HSE06 predicts that YZrSb$_2$ in No. 166 has a lowest zone-center optical phonon frequency (negative if imaginary) of 126.0 cm⁻¹.

r2SCAN gives BaAg$_2$CrS$_4$ in No. 23 a Curie point of 8.4 K, a mean-field transition temperature T$_{MF}$ of 11 K, a Weiss temperature of 11 K, a magnon bandwidth of 5.0 meV, a magnon stiffness of 16 meV Å² and an exchange constant A of 0.07 pJ/m.

r2SCAN+rVV10 predicts that Pd(001) in contact with KCl(110) (remark: this method failed a lab check: a work of adhesion's change between two substrates) has an ideal work of separation of 0.640 J/m^2, an adhesion work (no more than twice the surface energy of the metal) of 0.640 J/m^2 and a θ$_c$ of 134 degrees.

r2SCAN predicts that Zr6AgBi in Fmmm has a shortest Zr–Ag distance of 3.09 Å, a shortest Zr–Bi distance of 3.09 Å and a Zr–Zr nearest-neighbor distance of 3.09 Å.

r2SCAN predicts that WPd$_4$Ag in No. 47 has a reflectance dip wavelength of 580 nm and a reflectivity at the dip of 62 %.

r2SCAN predicts that Sc$_8$C$_3$As$_2$ in No. 12 has a net spin moment of 0.17 μB/atom.

r2SCAN+rVV10 gives 1T-VSe$_2$ a formation energy per atom of -0.85 eV/atom.

HSE06+SOC gives electrons in Ba$_2$La$_2$ZnW$_2$O$_{12}$ in No. 148 a S (600 K, doping 1e+18 cm⁻³) of -789 μV K⁻¹, a S (600 K, doping 1e+19 cm⁻³) of -591 μV K⁻¹, a S (600 K, doping 1e+20 cm⁻³) of -392 μV K⁻¹ and a S (600 K, doping 1e+21 cm⁻³) of -192 μV K⁻¹.

r2SCAN with HSE06 band edges predicts that a $\mathrm{H_{i}}$ center in KCu$_3$Te$_2$ in No. 12 (growth conditions most conducive to defect formation) has a formation energy (charge +1, Fermi level at VBM) of 1.64 eV, a formation energy (charge 0, Fermi level at VBM) of 1.50 eV and a formation energy (charge -1, Fermi level at VBM) of 1.68 eV.

r2SCAN+D3(BJ) gives BeZnGe2As4 in I-4 (-1% uniaxial strain along [110]) a theoretical bandgap energy of 0.83 eV.

r2SCAN gives Ba$_2$PoF$_8$ in No. 44 a m*$_h$,b of 2.7 m₀, an effective mass of holes in the a direction of 3.9 m₀ and a hole effective mass along c of 6.0 m₀.

r2SCAN gives Ti$_5$IrZn$_4$ in No. 123 a partial DOS of Ti 3d states at E$_F$ per eV and Ti atom of 0.87, a partial DOS of Ir 5d states at E$_F$ per eV and Ir atom of 0.79 and a partial DOS of Zn 3d states at E$_F$ per eV and Zn atom of 0.012.

PBEsol gives CaSn$_2$S$_3$ in No. 164 an elastic tensor component C$_{13}$ of 47.40 GPa, an elastic tensor component C$_{33}$ of 94.12 GPa, an elastic tensor component C$_{44}$ of 49.74 GPa, a Poisson's ratio ν$_H$ in the Hill approximation of 0.269, a longitudinal wave speed c$_L$ in a polycrystal of 4.930 km s⁻¹ and a v$_t$ (polycrystal) of 2.773 km s⁻¹.

r2SCAN+rVV10 predicts that Zr(0001) in contact with Ta$_2$C(01$\bar{1}$1) has an ideal work of separation of 4.24 J/m^2, an adhesion work (no more than twice the surface energy of the metal) of 3.90 J/m^2, a θ$_c$ of 0 degrees and an interfacial distance of 2.32 Å.

r2SCAN+rVV10 gives Tl$_2$SnTe$_5$ in No. 140 a real part of the relative permittivity at 633 nm of 12 and an ε$_2$ at 633 nm of 15.

r2SCAN+rVV10 gives LuI3 in R-3 a formation energy relative to the convex hull of 0.0 meV atom⁻¹, an atomisation energy per atom of 3.78 eV/atom, a calculated density of 5.70 g/cm³ and a ΔE$_f$ with SOC of -1.519 eV/atom. Experimentally, LuI3 (R-3) has a density of 5.68 g/cm³ and a formation enthalpy of -548 kJ/mol (298 K).